Simulation summary

[DFT (r2SCAN)] Sr2HoNbO6 [P21/c], at 300 K: cubic-to-harmonic force ratio in percent at classical thermal displacements = 15, 100 × τ_4ph⁻¹/τ_total⁻¹ for heat-carrying modes = 12, coherence contribution to lattice thermal conductivity in percent = 17